{"formula": "Sr₄Zn₃Ga", "sg": "Pmm2", "xc": "PBEsol", "unit-cell volume (8 atoms) [Å³]": 240.0, "volume per atom [Å³]": 29.99}